* half-Heusler NiSbSc: r2SCAN meta-GGA 1D u_rms(Sc) at 298 K 0.071 angstrom, 1D u_rms(Ni) at 298 K 0.073 angstrom, 1D u_rms(Sb) at 298 K 0.065 angstrom
* 1T-PtS2 (P-3m1): r2SCAN+rVV10 1D u_rms(Pt) at 298 K 0.081 angstrom, 1D u_rms(S) at 298 K 0.090 angstrom
* Ca2NNbO3 (Cmc21): r2SCAN meta-GGA 1D u_rms(Ca) at 298 K 0.081 angstrom, 1D u_rms(Nb) at 298 K 0.062 angstrom, 1D u_rms(O) at 298 K 0.084 angstrom, 1D u_rms(N) at 298 K 0.084 angstrom
* SmTe2Tl (R-3m): r2SCAN+rVV10 1D u_rms(Tl) at 298 K 0.150 angstrom, 1D u_rms(Sm) at 298 K 0.101 angstrom, 1D u_rms(Te) at 298 K 0.102 angstrom
* Ba2O8Zr3 (C2/m): r2SCAN meta-GGA 1D u_rms(Ba) at 298 K 0.088 angstrom, 1D u_rms(Zr) at 298 K 0.075 angstrom, 1D u_rms(O) at 298 K 0.090 angstrom
* erniggliite (As2S6SnTl2): r2SCAN+rVV10 1D u_rms(Tl) at 298 K 0.199 angstrom, 1D u_rms(Sn) at 298 K 0.111 angstrom, 1D u_rms(As) at 298 K 0.121 angstrom, 1D u_rms(S) at 298 K 0.147 angstrom
* Co5O8Rh (R-3m): r2SCAN+U 1D u_rms(Co) at 298 K 0.057 angstrom, 1D u_rms(Rh) at 298 K 0.050 angstrom, 1D u_rms(O) at 298 K 0.064 angstrom
* Bi2O3 (P21/c): r2SCAN meta-GGA 1D u_rms(Bi) at 298 K 0.100 angstrom, 1D u_rms(O) at 298 K 0.119 angstrom
* Ba3Hf2MnO9 (P-3m1): r2SCAN+U 1D u_rms(Ba) at 298 K 0.071 angstrom, 1D u_rms(Mn) at 298 K 0.052 angstrom, 1D u_rms(Hf) at 298 K 0.052 angstrom, 1D u_rms(O) at 298 K 0.077 angstrom
* alpha-O2Pb (Pbcn): r2SCAN meta-GGA 1D u_rms(Pb) at 298 K 0.071 angstrom, 1D u_rms(O) at 298 K 0.095 angstrom
* AuLaTe2 (Pbcm): r2SCAN+rVV10 1D u_rms(La) at 298 K 0.107 angstrom, 1D u_rms(Au) at 298 K 0.141 angstrom, 1D u_rms(Te) at 298 K 0.106 angstrom
* GeO6Ta2 (Cc): r2SCAN meta-GGA 1D u_rms(Ge) at 298 K 0.085 angstrom, 1D u_rms(Ta) at 298 K 0.059 angstrom, 1D u_rms(O) at 298 K 0.081 angstrom